Simulation summary

formula; space group; system; experimental value; functional; remark; result
SrMgZnSi2; P42/mmc; -; -; PBEsol; -; "second-order elastic constant C33 109.9 GPa; second-order elastic constant C44 41.34 GPa; isotropic Poisson ratio (VRH) 0.235; polycrystalline longitudinal elastic wave velocity vl 5.452 km/s; transverse wave speed cT in a polycrystalline solid 3.211 km/s; Debye temperature from elastic constants 388.4 K"
ordered GaSb₀.₅As₀.₅; No. 33; -; GaSb0.5As0.5 (alloy, F-43m): band gap = 0.81 eV; r2SCAN+rVV10; -; calculated band gap 0.73 eV
Cs₂Sb₄S₇; No. 14; -; -; r2SCAN+rVV10; -; electron effective mass m* 0.59 m0
Nb₃Mn₃BeSi₂; No. 189; -; -; r²SCAN; -; E_f -0.48 eV atom⁻¹
CoPtO₂; No. 166; at 300 K; -; r2SCAN+U; -; "third-order force as a percentage of the second-order force for classical thermal displacements 11; percentage share of four-phonon interactions in the scattering of heat-conducting phonons 9; percentage contribution of tunneling to thermal conductivity 0.00"
Li2Cu2PuS4; C2/m; -; -; r²SCAN; -; "E_coh per atom 4.08 eV atom⁻¹; crystal density 5.10 g/cm^3; spin-orbit-corrected formation energy per atom -1.198 eV atom⁻¹"
Ba₂GaSe₄; No. 11; -; -; r2SCAN+rVV10; -; "Ba 5d PDOS at EF (states/eV/Ba atom) 0.010; Ga 4s PDOS at EF (states/eV/Ga atom) 0.005; Ga 4p PDOS at EF (states/eV/Ga atom) 0.013; Se 4p PDOS at EF (states/eV/Se atom) 0.11"
Ti₄RhZn; No. 123; -; -; r²SCAN; -; "average Bader volume per Rh atom 21.2 Å³; average Bader volume per Zn atom 19.3 Å³"
Zr₂TiN₂; No. 12; (100)-oriented surface, 9.2 Å film; -; optB88-vdW; doubtful: the pseudopotential, basis or grid may have caused an error; workfunction 3.13 eV
Ho₆FeSb₂; No. 189; -; -; r2SCAN+rVV10; -; "L* 70; CIELAB red-green coordinate a* 2; color parameter b* 4; colour coordinate C* (CIELAB) 5"
C₇H₃Br₂NO; No. 2; -; -; r2SCAN+rVV10; -; "number of 2p electrons per carbon atom in filled states 2.6; centre of gravity of the occupied C 2p states with respect to the top of the valence band -5.12 eV; number of 1s electrons per hydrogen atom in filled states 0.6; centre of gravity of the occupied H 1s states with respect to the top of the valence band -6.50 eV; number of 2p electrons per oxygen atom in filled states 4.6; centre of gravity of the occupied O 2p states with respect to the top of the valence band -5.32 eV"
V₂Ga; -; film, in (110) orientation,, about 11 Å thick; -; LDA; -; magnetic moment 0.21 μB/atom
ThMgAu₂Al; No. 129; -; -; r²SCAN; -; magnetic moment 0.00 μB/atom
InSnSb; No. 107; -; -; HSE06; doubtful: it includes the strain energy of another functional's geometry; E_f 0.12 eV atom⁻¹
Pt₃Ag; No. 123; -; -; r²SCAN; -; mean imaginary dielectric constant ε₂ due to interband transitions at wavelengths of 800 to 2500 nm 57
RbMnCrSe₃; No. 11; -; -; r2SCAN+rVV10; -; magnetic moment 0.00 μB/atom